First-principles data

Within HSE06, Cu2Mg2Ba (I4/mmm) is found to have a volume of the unit cell (Z = 2) of 245.3 Å³. Zn2SrO3 (Cmmm) was studied in r²SCAN, where its volume of the unit cell equals 166.7 Å³ and its number of atoms in the cell equals 12. Within r²SCAN, GaMnTa (Imma) is found to have a volume of the unit cell (Z = 4) of 178.3 Å³ and a volume per atom of 14.86 Å³. WTi2ZrN4 (P2/m) was studied in PET-OMat-S (machine-learned potential), where its volume of the unit cell (8 atoms) equals 82.94 Å³ and its volume per atom equals 10.37 Å³. Within r²SCAN, BaAu6Sb4 (P-6) is found to have a volume of the unit cell (11 atoms) of 268.5 Å³. Pt4Ca3Ge4 (Immm) was studied in r²SCAN, where its volume of the unit cell (Z = 2) equals 413.6 Å³. CsNaLa2O4 (P-6m2) was studied in MS-PBEl, where its volume of the unit cell equals 153.8 Å³, its number of atoms in the cell equals 8 and its volume per atom equals 19.23 Å³. CSe2 (P42/mnm) was studied in r²SCAN+D4, where its volume of the unit cell (6 atoms) equals 187.8 Å³ and its volume per atom equals 31.30 Å³. CaCdO2 (P3121) was studied in HSE06, where its volume of the unit cell equals 194.9 Å³ and its number of atoms in the cell equals 12. RuMoV (P4/nmm) was studied in PBEsol, where its volume of the unit cell (6 atoms) equals 83.65 Å³ and its volume per atom equals 13.94 Å³. ordered GaP0.25As0.5Sb0.25 (P-42m) was studied in PBEsol, where its volume of the unit cell equals 187.0 Å³ and its number of atoms in the cell equals 8. Within vdW-DF-cx, RuSi (P21/c) is found to have a volume of the unit cell of 103.3 Å³, a number of atoms in the cell of 8 and a volume per atom of 12.91 Å³. Within PET-MAD-S 1.6 (machine-learned potential), Ba2KO6At (R-3) is found to have a volume of the unit cell (hexagonal axes) of 518.4 Å³ and a number of atoms in the cell of 30. Within r²SCAN+D3(BJ), Sn2ZrHfS8 (Pm) is found to have a volume of the unit cell of 274.2 Å³ and a number of formula units Z of 1. ZrIrP2 (P4/nmm) was studied in SevenNet-0 (machine-learned potential), where its volume of the unit cell equals 128.3 Å³, its number of formula units Z equals 2 and its volume per atom equals 16.04 Å³. Within PBEsol, C49 TiSi2 is found to have a volume of the unit cell of 167.0 Å³, a number of formula units Z of 4 and a volume per atom of 13.91 Å³.